Calculated properties

1. Be2SeS (space group P-4m2): PET-OMat-S (machine-learned potential) unit cell volume (4 atoms) 63.56 Å³
2. rhombohedral GeSc$_{2}$STe$_{3}$ (space group R3m): r2SCAN+rVV10 unit cell volume (hexagonal axes) 549.1 Å³, number of formula units Z 3
3. KTa3S6 (space group P-62m): r²SCAN unit cell volume (10 atoms) 238.6 Å³
4. orthorhombic BiSbSe$_{3}$ (space group Pmn2$_{1}$): r2SCAN+D3(BJ) unit cell volume 562.9 Å³, number of formula units Z 4, volume per atom 28.15 Å³
5. rhombohedral La$_{2}$Ru$_{3}$Co (space group R$\bar{3}$m): PBEsol unit cell volume (hexagonal axes, Z = 3) 317.1 Å³
6. RaMg2Pt (space group Cmcm): r2SCAN+rVV10 unit cell volume (Z = 4) 442.4 Å³, volume per atom 27.65 Å³
7. cubic ordered Mg$_{2}$Sn$_{0.5}$Ge$_{0.5}$O$_{4}$ (space group F$\bar{4}$3m): r²SCAN unit cell volume (56 atoms) 596.3 Å³, volume per atom 10.65 Å³
8. Li2CaCeF8 (space group I-4): r²SCAN unit cell volume (Z = 2) 294.7 Å³
9. TaNb4Ge3 (space group I4/mcm): r²SCAN unit cell volume 533.0 Å³, number of formula units Z 4
10. tetragonal SnWSe$_{5}$ (space group I4mm): PET-OMAD-S (machine-learned potential) unit cell volume (Z = 2) 631.0 Å³
11. orthorhombic ordered Sn$_{0.5}$Si$_{0.5}$O$_{2}$ (space group F222): rigid-ion Morse (force field) unit cell volume (48 atoms) 874.0 Å³
12. orthorhombic BiTaNbGe$_{2}$Sb (space group Imm2): PET-OMat-S (machine-learned potential) unit cell volume (Z = 4) 483.3 Å³
13. tetragonal TaZnGa$_{2}$ (space group P4/mmm): PET-OMAD-S (machine-learned potential) unit cell volume (4 atoms) 60.26 Å³
14. tetragonal TaSbS$_{5}$ (space group I4mm): PBE unit cell volume 484.6 Å³, number of atoms in the cell 14, volume per atom 34.62 Å³
15. rhombohedral Ba$_{4}$CaTe$_{5}$ (space group R$\bar{3}$m): r²SCAN unit cell volume (hexagonal axes) 1247 Å³, number of formula units Z 3
16. cubic Y$_{4}$Ir$_{3}$ (space group I$\bar{4}$3d): r²SCAN unit cell volume (28 atoms) 627.8 Å³, volume per atom 22.42 Å³
17. cubic Ag$_{3}$Al$_{2}$V$_{3}$O$_{12}$ (space group Ia$\bar{3}$d): r²SCAN unit cell volume 1838 Å³, number of atoms in the cell 160
18. hexagonal Zr$_{6}$NiInGa (space group P$\bar{6}$): HSE12 unit cell volume 186.8 Å³, number of atoms in the cell 9
19. Tb5Zn2Sb (space group I4/mcm): r²SCAN unit cell volume (Z = 4) 837.4 Å³
20. hexagonal WC (space group P6$_{3}$mc): PET-OMAD-S (machine-learned potential) unit cell volume 49.94 Å³, number of formula units Z 2, volume per atom 12.48 Å³
21. orthorhombic Y$_{2}$PdGe$_{6}$ (space group Amm2): r²SCAN unit cell volume (18 atoms) 360.2 Å³
22. triclinic MnFe$_{4}$Ga (space group P$\bar{1}$): r²SCAN unit cell volume 150.0 Å³, number of formula units Z 2
23. tetragonal RbYbPt$_{5}$ (space group P4/mmm): r²SCAN unit cell volume (7 atoms) 152.7 Å³, volume per atom 21.81 Å³
24. cubic LiZn$_{6}$Al (space group Fm$\bar{3}$m): PBE unit cell volume (32 atoms) 481.6 Å³, volume per atom 15.05 Å³
25. tetragonal K$_{2}$GaH$_{5}$ (space group P4/mmm): r²SCAN unit cell volume (Z = 1) 122.2 Å³
26. Rh2O3(II)-type In$_{2}$O$_{3}$: SevenNet-0 (machine-learned potential) unit cell volume (Z = 4) 257.2 Å³
27. triclinic MnCoPtNi (space group P$\bar{1}$): r²SCAN unit cell volume 51.53 Å³, number of formula units Z 1
28. tetragonal SnSi$_{4}$C$_{5}$ (space group I$\bar{4}$m2): PBE unit cell volume 230.6 Å³, number of formula units Z 2
29. tetragonal Zr$_{8}$Nb (space group I4/mmm): PBEsol unit cell volume 384.9 Å³, number of formula units Z 2
30. trigonal Ti$_{2}$Cl (space group P$\bar{3}$m1): rev-vdW-DF2 unit cell volume 108.3 Å³, number of formula units Z 2, volume per atom 18.05 Å³
31. ScCu4Cd (space group F-43m): HSE06 unit cell volume (24 atoms) 353.5 Å³
32. monoclinic Y$_{3}$PSe$_{2}$ (space group C2/m): HSE12s unit cell volume (Z = 2) 280.0 Å³